Computed values

According to DFT (r2SCAN), TiMn2GaC2 (P63/mmc, No. 194) has an interband contribution to ε2 at 0.5 eV of 28, an interband contribution to ε2 at 0.75 eV of 23, an interband contribution to ε2 at 1 eV of 30, an interband contribution to ε2 at 1.25 eV of 24, an interband contribution to ε2 at 1.5 eV of 28 and an interband contribution to ε2 at 2 eV of 25.
According to DFT (r2SCAN), Y2Pt4AlSn3 (P-4m2, No. 115) has an interband contribution to ε2 at 0.5 eV of 60, an interband contribution to ε2 at 0.75 eV of 33, an interband contribution to ε2 at 1 eV of 28, an interband contribution to ε2 at 1.25 eV of 19, an interband contribution to ε2 at 1.5 eV of 15 and an interband contribution to ε2 at 2 eV of 8.8.
At the DFT (r2SCAN) level, Hf3Co2Ir (P4/mmm, No. 123) shows an interband contribution to ε2 at 0.5 eV of 50, an interband contribution to ε2 at 0.75 eV of 26, an interband contribution to ε2 at 1 eV of 19, an interband contribution to ε2 at 1.25 eV of 18, an interband contribution to ε2 at 1.5 eV of 13 and an interband contribution to ε2 at 2 eV of 14.
At the DFT (r2SCAN) level, Ta2Nb5W (I4/mmm) shows an interband contribution to ε2 at 3 eV of 20 and an interband contribution to ε2 at 5 eV of 24.
At the r2SCAN+rVV10 level, Ba3Pd6Sb2As (P-3m1, No. 164) shows an interband contribution to ε2 at 3 eV of 9.4 and an interband contribution to ε2 at 5 eV of 5.4.
According to DFT (r2SCAN), Pd2CuIn (P4/mmm, No. 123) has an interband contribution to ε2 at 3 eV of 9.1 and an interband contribution to ε2 at 5 eV of 5.9.
According to DFT (r2SCAN), ZrCoCuAl (F-43m, No. 216) has an interband contribution to ε2 at 3 eV of 12 and an interband contribution to ε2 at 5 eV of 13.
According to DFT (r2SCAN), Ti2FeCo (Fm-3m, No. 225) has an interband contribution to ε2 at 3 eV of 23 and an interband contribution to ε2 at 5 eV of 11.
According to DFT (r2SCAN), ScPdAuSn (F-43m) has an interband contribution to ε2 at 0.5 eV of 25, an interband contribution to ε2 at 0.75 eV of 18, an interband contribution to ε2 at 1 eV of 30, an interband contribution to ε2 at 1.25 eV of 42, an interband contribution to ε2 at 1.5 eV of 42 and an interband contribution to ε2 at 2 eV of 12.
At the DFT (r2SCAN) level, Hf2FeRu (P4/mmm, No. 123) shows an interband contribution to ε2 at 0.5 eV of 49, an interband contribution to ε2 at 0.75 eV of 35, an interband contribution to ε2 at 1 eV of 24, an interband contribution to ε2 at 1.25 eV of 25, an interband contribution to ε2 at 1.5 eV of 19 and an interband contribution to ε2 at 2 eV of 19.
At the DFT (r2SCAN) level, CaLaIr4Si4 (P4/mmm, No. 123) shows an interband contribution to ε2 at 0.5 eV of 17, an interband contribution to ε2 at 0.75 eV of 19, an interband contribution to ε2 at 1 eV of 23, an interband contribution to ε2 at 1.25 eV of 26, an interband contribution to ε2 at 1.5 eV of 17 and an interband contribution to ε2 at 2 eV of 15.
According to DFT (r2SCAN), Ta6NbAl (Cmmm, No. 65) has an interband contribution to ε2 at 0.5 eV of 128, an interband contribution to ε2 at 0.75 eV of 72, an interband contribution to ε2 at 1 eV of 46, an interband contribution to ε2 at 1.25 eV of 41, an interband contribution to ε2 at 1.5 eV of 38 and an interband contribution to ε2 at 2 eV of 22.
At the DFT (r2SCAN) level, FeZn3 (Pm-3m, No. 221) shows an interband contribution to ε2 at 0.5 eV of 15, an interband contribution to ε2 at 0.75 eV of 5.9, an interband contribution to ε2 at 1 eV of 7.7, an interband contribution to ε2 at 1.25 eV of 8.1, an interband contribution to ε2 at 1.5 eV of 9.0 and an interband contribution to ε2 at 2 eV of 16.
At the DFT (r2SCAN) level, ZrPd5Ga2 (I4/mmm, No. 139) shows an interband contribution to ε2 at 3 eV of 21 and an interband contribution to ε2 at 5 eV of 7.6.
At the DFT (r2SCAN) level, Pt2ZnAl3 (Pmc21, No. 26) shows an interband contribution to ε2 at 3 eV of 19 and an interband contribution to ε2 at 5 eV of 8.3.
According to DFT (r2SCAN), SrRhZn11 (C2/m, No. 12) has an interband contribution to ε2 at 0.5 eV of 122, an interband contribution to ε2 at 0.75 eV of 74, an interband contribution to ε2 at 1 eV of 56, an interband contribution to ε2 at 1.25 eV of 40, an interband contribution to ε2 at 1.5 eV of 27 and an interband contribution to ε2 at 2 eV of 19.